First-principles data

HSE06 gives the sodium samarium oxide NaSmO$_{2}$ (Cccm) (remark: 4f levels left out) a theoretical lowest direct bandgap of 5.41 eV.
r²SCAN, of the electrons alone, at long wavelengths predicts that KTaW2O9 (C2) has a refractive index of 2.151 and a birefringence magnitude of 0.084.